DFT results

At the r2SCAN meta-GGA level, Co4ZnGa3 in P4/mmm, #123 shows a unit cell volume (Z = 1) of 93.60 Å³. According to LDA+U, CdHg3Zn3Se7 in R3m, #160 has a volume of the unit cell (hexagonal axes, 42 atoms) of 1050 Å³. At the r2SCAN meta-GGA level, Sr4SbBr5 in C2/m, #12 shows a cell volume V (Z = 2) of 773.6 Å³. According to r2SCAN meta-GGA, BaRh2P2 in I4/mmm has a volume of the conventional unit cell of 198.2 Å³ and a number of formula units Z of 2. According to rev-vdW-DF2, AgBiOS in P4/nmm has a cell volume V (8 atoms) of 142.4 Å³. According to GGA-PBEsol, InZn in Fd-3m, #227 has a cell volume of 330.0 Å³ and a number of formula units Z of 8. According to r2SCAN meta-GGA, HfTiCoNi in Amm2, #38 has a conventional cell volume of 116.5 Å³ and a number of formula units Z of 2. According to WC, NbO2 in C2/m has a unit cell volume (24 atoms) of 321.9 Å³ and a volume per atom of 13.41 Å³. According to r2SCAN meta-GGA, CsTi4Sb12 in Im-3, #204 has a unit cell volume (Z = 2) of 971.4 Å³ and a volume per atom of 28.57 Å³. At the SevenNet-0 (machine-learned potential) level, K4ThO4 in C2/m, #12 shows a unit cell volume (18 atoms) of 394.3 Å³. At the r2SCAN meta-GGA level, ZrRu3 in Pm-3m, #221 shows a unit-cell volume of 60.92 Å³ and a number of atoms in the cell of 4. According to r2SCAN+U, SrBiGaTiO6 in R3, #146 has a cell volume (hexagonal axes) of 365.1 Å³ and a number of atoms in the cell of 30. According to DFT-LDA, YHCl2 in P63/mmc has a unit-cell volume of 146.4 Å³ and a number of formula units Z of 2. At the PET-OMAD-S (machine-learned potential) level, PdPtSbI in P3m1, #156 shows a cell volume V (4 atoms) of 87.24 Å³. According to r2SCAN meta-GGA, NiSnSb in Pmn21, #31 has a cell volume (Z = 2) of 124.7 Å³. At the GGA-PBE level, delta2-MoN shows a unit cell volume of 40.64 Å³ and a number of formula units Z of 2. At the r2SCAN+rVV10 level, K2Tl3Cl5 in C2/m, #12 shows a unit cell volume (Z = 2) of 618.4 Å³. At the BLYP level, YGa2 in P6/mmm, #191 shows a unit-cell volume of 66.75 Å³, a number of atoms in the cell of 3 and a volume per atom of 22.25 Å³. At the r2SCAN meta-GGA level, BaPtAl in P213, #198 shows a unit cell volume of 327.5 Å³ and a number of atoms in the cell of 12. According to r2SCAN meta-GGA, Pt2SnSe3 in P-3m1, #164 has a unit cell volume (Z = 2) of 259.1 Å³. According to HSE06 hybrid DFT, Ag2Cd2P3S9 in C2, #5 has a unit cell volume (Z = 4) of 1553 Å³. According to GGA-PBEsol, LaNi2Ga in R-3m, #166 has a cell volume V (hexagonal axes) of 212.0 Å³, a number of formula units Z of 3 and a volume per atom of 17.67 Å³. According to DFT-LDA, MgSiN2 in R-3m has a volume of the conventional unit cell (hexagonal axes) of 98.66 Å³ and a number of formula units Z of 3. According to GAM, LuScHfC2 in Imm2, #44 has a unit cell volume of 162.2 Å³ and a number of formula units Z of 2.